According to r2SCAN, Pt$_4$GaBi$_5$ in C2/m has an unscreened plasma frequency of 4.46 eV, an RMS Fermi velocity of 6.77 ×10⁵ m/s, a ρλ of 17.6 ×10⁻¹⁶ Ω m², a lowest plasma frequency ω$_p$ of 3.45 eV, a max. plasma freq. of 4.90 eV and a resistivity × MFP along the best axis of 14.2 ×10⁻¹⁶ Ω m². According to PBEsol+DMFT, Au5NiAs in P4/mmm has a highest long-lived on-site d-electron moment in the paramagnetic (PM) phase of 0.643 μ_B and a largest instantaneous d-shell magnetic moment of 1.008 μ_B. At the PBEsol+DMFT level, Co$_2$Cu$_4$AgPt in Pmm2 shows a highest long-lived on-site d-electron moment in the paramagnetic (PM) phase of 1.561 μ_B and a largest instantaneous d-shell magnetic moment of 1.816 μ_B. According to r2SCAN+rVV10 shifted to the HSE06 gap, CuN$_2$F$_2$ in C2/m has a principal refractive index at 589 nm (axis close to the bc-plane normal) of 1.44, a refractive index n$_b$ at 589 nm of 1.50 and a n(589 nm) at 9° from c of 1.52. At the r2SCAN+rVV10 level, the YAlO$_3$ (100) (orthorhombic perovskite structure)–CuZn (110) interface (remark: this method failed a lab check: a work of adhesion's change between two substrates) shows an interfacial cleavage energy of 1.16 J/m2, an effective work of adhesion min(W$_{sep}$, 2γ_metal) of 1.16 J/m2 and a contact angle (CA) of 106 deg. At the r2SCAN level, BiPdTeO6 in P-31c shows a net magnetization of 0.0 μ_B/atom. According to r2SCAN+rVV10, AgScTe2 in P-3m1 (remark: without LO-TO splitting) has a top zone-centre optical mode of 233 cm-1. According to r2SCAN+rVV10, HfN (100)/ML ZrS$_3$ (remark: the sheet didn't stay whole) has an unrelaxed work of adhesion of 4.634 J/m2, an interfacial separation d$_{int}$ of 2.515 Å, a WF of the contact of 2.309 eV and a vacuum level shift on adding the 2D layer of 2.486 eV.